With HSE06 hybrid DFT, we obtain for Cs2HfF6 (Fm-3m) a crystal density of 4.523 g/cm^3, an average nearest-neighbor distance ⟨d_NN⟩ of 2.287 Å and an a of 9.359 Å.

With r2SCAN+rVV10, we obtain for Rb2NaSbSe2S2 (Fmm2) a bulk modulus B_0 of 20 GPa.

With r2SCAN meta-GGA, we obtain for I-type YbIr2Si2 a η_Q(Si) of 0.00.

Calculations on CsMo3S3 (P63/m) with r2SCAN with spin–orbit coupling (remark: The undoped crystal's own electrons and holes change the coefficient by 10 μV/K or more up to 10²⁰ per cm³ at 300 K, up to 10²⁰ at 600 K and up to 10²⁰ at 900 K, and the second set's often at heavier doping and lower temperature too. Those values, of which some even have their sign reversed, hang on the gap, and on giving electrons and holes the same relaxation time. r2SCAN usually makes a gap too narrow. HSE06 gives these bands a gap of 0.02 eV) yield an intrinsic thermopower at room temperature of -1 uV/K, an intrinsic thermopower at 600 K of -2 uV/K and an intrinsic thermopower at 900 K of -3 uV/K.

With an optimally tuned hybrid with spin-orbit coupling, we obtain for YBO3 (Cmcm) a calculated E_g of 8.47 eV.

With WC, we obtain for SrHfPd2 (P4/mmm) a density of states within about 0.2 eV of the Fermi energy of 0.594 states/eV per atom and a ⟨v_F⟩ of 4.635 10⁵ m/s.

Calculations on Zr3CN2 (Immm) with r2SCAN meta-GGA yield a Re(ε) at 633 nm of -5.9 and an Im(ε) at 633 nm of 2.4.

With r2SCAN+rVV10, we obtain for Ba2Se3S (P1) (at 300 K) a lattice thermal conductivity of 1.7 W/mK, an isotopically pure lattice thermal conductivity of 1.7 W/mK, a lattice thermal conductivity including grain-boundary scattering (100 nm grains) of 1.3 W/mK, a thermal diffusivity of the lattice of 1.4 mm²/s, a C_V/V of 1.24 MJ/(m³ K) and a heat-capacity-weighted anharmonic linewidth-to-frequency ratio in percent of 2.9.

Calculations on La2RhPt3Zn4 (P-4m2) with r2SCAN meta-GGA yield a heat of formation of -0.83 eV/atom.

Calculations on ordered BaSn0.5Ge0.5O3 (P21) with HSE06 hybrid DFT yield a conduction-band effective mass of 0.44 mₑ.

Calculations on WIr5Al4 (P4/mmm) with r2SCAN meta-GGA yield a shear modulus of 150 GPa, a tensile modulus of 379 GPa, a Poisson ratio of 0.27, a crystal density of 15.2 g/cm^3, a bulk modulus −V(∂P/∂V) of 272 GPa and an elastic anisotropy index Aᵁ of 0.32.

Calculations on Sr4GeSe5 (I4) with r2SCAN meta-GGA (remark: signs depend on the cell's orientation) yield a nonlinear optical coefficient d33 of 20.5 pm/V and a nonlinear optical coefficient d31 of 7.03 pm/V.

Calculations on Ag4SnSe5 (I4/m) with DFT (PBEsol) yield an elastic constant C33 of 146.8 GPa, an elastic constant C44 of 17.12 GPa, a Poisson's ratio ν_H in the Hill approximation of 0.353, a speed of sound (longitudinal, polycrystalline) of 3.796 km s⁻¹, a polycrystalline transverse sound velocity of 1.807 km s⁻¹ and a Θ_D (elastic) of 220.4 K.

With DFT (PBEsol), we obtain for Sc6Se3Te2O (C2/m) a heat of formation of -1.62 eV/atom.

With r2SCAN meta-GGA, we obtain for Ca3NTe (Pm-3m) a heat of formation of -1.20 eV/atom.

Calculations on K2Mn(SO4)2·2H2O (P-1) with revTPSS yield a spin magnetic moment μ_S on the manganese atom of 4.22 μ_B.

Calculations on the V_Si defect in ordered Ge0.125Si0.875 (P-43m) (3c position, (x, y, z) = (0, 0.5, 0.5), growth chemical potentials minimizing the defect's E_form) with r2SCAN with HSE06 band edges (remark: further charges may be stable) yield a defect formation energy at the valence band maximum (q = +2) of 4.35 eV, a defect formation energy at the valence band maximum (q = +1) of 4.13 eV, a defect formation energy at the valence band maximum (q = 0) of 4.07 eV and a defect formation energy at the valence band maximum (q = -2) of 6.02 eV.

Calculations on P63/mmc Ta2AlC(0001) on F-43m SiC(111)B with r2SCAN+rVV10 yield a shortest nearest-neighbour distance across the interface of 2.36 Å and an interfacial dipole of -0.52 eV.

Calculations on Ag2ZnGa (Fm-3m) with r2SCAN meta-GGA yield a crystal density of 9.04 g/cm^3, a decomposition energy (negative if stable) of 74 meV per atom and a total density of states (TDOS) at E_F of 0.19 per eV per atom.

With r2SCAN meta-GGA, we obtain for CaBiIn2O6 (R3) an effective mass of electrons in the (001) plane of 0.62 mₑ and a conduction-band effective mass along c of 0.83 mₑ.

Calculations on Hf5Sn3 (P63/mcm) with r2SCAN, harmonic yield a maximum phonon energy ħω_max (r²SCAN) of 228 cm^-1, an ω_min at cell-doubling q-points (r2SCAN, negative if imaginary) of 37 cm^-1 and an ω_upper/ω_lower of the lowest phonon gap (r2SCAN, 1 for no gap) of 1.00.

With r2SCAN meta-GGA, we obtain for Nb3Ru4Al (P4/mmm) an average Nb Bader charge of 1.19 e, an average Ru Bader charge of -1.36 e and an average Al Bader charge of 1.86 e.

Calculations on EuPd3 (Pm-3m) with r2SCAN meta-GGA yield a Re(ε) at 633 nm of 5.1 and an Im(ε) at 633 nm of 17.

With PET-MAD-S 1.6 (machine-learned potential), we obtain for InGaBiAs (Pmm2) (periodic 1/1 multilayer) a Θ_D (elastic) of 206.6 K.

Calculations on LuScGe2O7 (C2) with HSE06 hybrid DFT yield a mean atomic volume of 13.0 Å³ per atom.

Calculations on ZrFe4Al8 (C2/m) with HSE06 hybrid DFT yield a density of states within about 0.4 eV of the Fermi energy of 0.326 states/eV per atom, a spin polarization ratio near the Fermi energy of -21.02 % and a largest local magnetic moment (spin contribution) of 2.479 μ_B.

With r2SCAN+rVV10, we obtain for Au2SnO4 (I-4m2) a heat of formation of -0.66 eV/atom.

With r2SCAN meta-GGA, we obtain for Lu6Cu23 (Fm-3m) a r.m.s. velocity on the Fermi surface of 3.97 10⁵ m/s, an intraband plasma frequency for a-axis polarisation of 3.93 eV, a plasma frequency for light polarized along b of 3.93 eV and a plasma frequency for light polarized along c of 3.93 eV.

With DD-r2SCANH with spin-orbit coupling, we obtain for Ba3Mo2O6N2 (R-3m) an E_g^dir − E_g (DD-r2SCANH) of 0.17 eV.

With r2SCAN+rVV10, we obtain for P63/mmc Sm(0001) on C2/m TaSb2(10-1) a separation work of 2.34 J/m2, a shortest nearest-neighbour distance across the interface of 3.05 Å and a contact potential difference Φ(film) − Φ(substrate) of -1.54 eV.

With r2SCAN+rVV10, we obtain for Au3VSe4 (P-43m) an electron effective mass m_n* (density of states) of 5.8 mₑ, an effective density of states in the conduction band at room temperature of 3.5e+20 cm⁻³, an energy of the next conduction band above the lowest one of 0.03 eV, a hole effective mass of 0.54 mₑ, a m*_DOS,h of 1.2 mₑ and a valence band effective density of states N_v at room temperature of 3.2e+19 cm⁻³.

With HSE06 hybrid DFT, we obtain for Na2MnAuBr6 (P1) a calculated min. direct gap of 0.68 eV.